When IrB3(11-20) surface (space group No. 194) (7.3 Å film) is calculated with r²SCAN+SOC (remark: doubtful: it includes the strain energy of another functional's geometry), the γ_surf is 2.01 J m-2.